DFT results

1. SrCaSn (P21/m): r2SCAN shifted to the HSE06 gap long-wavelength refractive index 3.68, high-frequency dielectric constant ε∞ 13.5, real part of the complex refractive index at 589 nm 4.31, zero-frequency electronic birefringence Δn(0) 0.087, Δn at 589 nm 0.923, direct absorption onset at α = 1 μm⁻¹ 0.73 eV